First-principles data

compound, space group, theory, magnetic hardness parameter √(K/(μ₀M_s²)), upper bound on (BH)_max [kJ/m³], magnetic polarization J (spin only) [T]
Fe₁₄RuIr, Cmmm, r2SCAN + SOC, 0.41, 1001, 2.37